Task: estimate the r²SCAN with spin–orbit coupling result for holes in Bi2Ca4O (#139) (remark: The undoped crystal's own electrons and holes change the coefficient by 10 μV/K or more up to 10¹⁸ per cm³ at 900 K, and the second set's often at heavier doping and lower temperature too. Those values hang on the gap, and on giving electrons and holes the same relaxation time. r2SCAN usually makes a gap too narrow. HSE06 gives these bands a gap of 0.87 eV).
Answer: highest power factor over relaxation time (300 K) 4.1 ×10¹⁰ W/(m K² s), highest power factor over relaxation time (600 K) 11 ×10¹⁰ W/(m K² s) and highest power factor over relaxation time (900 K) 19 ×10¹⁰ W/(m K² s)

Q: What does r²SCAN with spin–orbit coupling give for electrons in AlRb6Sb3 (#11) (remark: The undoped crystal's own electrons and holes change the coefficient by 10 μV/K or more up to 10¹⁸ per cm³ at 900 K, and the second set's often at heavier doping and lower temperature too. Those values hang on the gap, and on giving electrons and holes the same relaxation time. r2SCAN usually makes a gap too narrow. HSE06 gives these bands a gap of 0.89 eV)?
A: The highest power factor over relaxation time (300 K) is 4.1 ×10¹⁰ W/(m K² s), the highest power factor over relaxation time (600 K) is 10 ×10¹⁰ W/(m K² s) and the highest power factor over relaxation time (900 K) is 16 ×10¹⁰ W/(m K² s).

Q: What does r²SCAN with spin–orbit coupling give for holes in NaI (Fm-3m)?
A: The highest power factor over relaxation time (300 K) is 10 ×10¹⁰ W/(m K² s), the highest power factor over relaxation time (600 K) is 30 ×10¹⁰ W/(m K² s) and the highest power factor over relaxation time (900 K) is 50 ×10¹⁰ W/(m K² s).

Q: What does r²SCAN with spin–orbit coupling give for electrons in CaLu2O4 (#63)?
A: The highest power factor over relaxation time (300 K) is 4.3 ×10¹⁰ W/(m K² s), the highest power factor over relaxation time (600 K) is 12 ×10¹⁰ W/(m K² s) and the highest power factor over relaxation time (900 K) is 21 ×10¹⁰ W/(m K² s).

Q: What does HSE06 with spin–orbit coupling give for holes in Sb3ScTe6 (#166)?
A: The highest power factor over relaxation time (300 K) is 19 ×10¹⁰ W/(m K² s), the highest power factor over relaxation time (600 K) is 31 ×10¹⁰ W/(m K² s) and the highest power factor over relaxation time (900 K) is 36 ×10¹⁰ W/(m K² s).

Task: estimate the r²SCAN with spin–orbit coupling result for holes in CsBF4 (cesium fluoroborate) (#62) (remark: The holes are so heavy that they may hop rather than move in bands, which the calculation assumes).
Answer: highest power factor over relaxation time (300 K) 3.8 ×10¹⁰ W/(m K² s), highest power factor over relaxation time (600 K) 3.2 ×10¹⁰ W/(m K² s) and highest power factor over relaxation time (900 K) 2.6 ×10¹⁰ W/(m K² s)

Task: estimate the HSE06 with spin–orbit coupling result for electrons in AgAsRb2S4 (#2).
Answer: highest power factor over relaxation time (300 K) 4.1 ×10¹⁰ W/(m K² s), highest power factor over relaxation time (600 K) 12 ×10¹⁰ W/(m K² s) and highest power factor over relaxation time (900 K) 21 ×10¹⁰ W/(m K² s)

Q: What does r²SCAN with spin–orbit coupling give for holes in LiMg2Tl (#225) (remark: The undoped crystal's own electrons and holes change the coefficient by 10 μV/K or more up to 10²¹ per cm³ at 300 K, up to 10²¹ at 600 K and up to 10²¹ at 900 K, and the second set's often at heavier doping and lower temperature too. Those values, of which some even have their sign reversed, hang on the overlap, and on giving electrons and holes the same relaxation time. r2SCAN can close a real gap. HSE06 gives these bands no gap)?
A: The highest power factor over relaxation time (600 K) is 0.0011 ×10¹⁰ W/(m K² s).

Task: estimate the r²SCAN with spin–orbit coupling result for holes in CaF7P (#2) (remark: The holes are so heavy that they may hop rather than move in bands, which the calculation assumes).
Answer: highest power factor over relaxation time (300 K) 6.8 ×10¹⁰ W/(m K² s), highest power factor over relaxation time (600 K) 7.3 ×10¹⁰ W/(m K² s) and highest power factor over relaxation time (900 K) 7.0 ×10¹⁰ W/(m K² s)

Task: estimate the HSE06 with spin–orbit coupling result for holes in AgAlO2 (P63/mmc).
Answer: highest power factor over relaxation time (300 K) 58 ×10¹⁰ W/(m K² s), highest power factor over relaxation time (600 K) 94 ×10¹⁰ W/(m K² s) and highest power factor over relaxation time (900 K) 120 ×10¹⁰ W/(m K² s)

Q: What does r²SCAN with spin–orbit coupling give for electrons in AgAsTeO6 (P-31c) (remark: The undoped crystal's own electrons and holes change the coefficient by 10 μV/K or more up to 10¹⁸ per cm³ at 900 K, and the second set's often at heavier doping and lower temperature too. Those values hang on the gap, and on giving electrons and holes the same relaxation time. r2SCAN usually makes a gap too narrow. HSE06 gives these bands a gap of 2.06 eV)?
A: The highest power factor over relaxation time (300 K) is 2.5 ×10¹⁰ W/(m K² s), the highest power factor over relaxation time (600 K) is 7.0 ×10¹⁰ W/(m K² s) and the highest power factor over relaxation time (900 K) is 13 ×10¹⁰ W/(m K² s).

Q: What does HSE06 with spin–orbit coupling give for holes in PtSSe (#156)?
A: The highest power factor over relaxation time (300 K) is 6.8 ×10¹⁰ W/(m K² s), the highest power factor over relaxation time (600 K) is 23 ×10¹⁰ W/(m K² s) and the highest power factor over relaxation time (900 K) is 44 ×10¹⁰ W/(m K² s).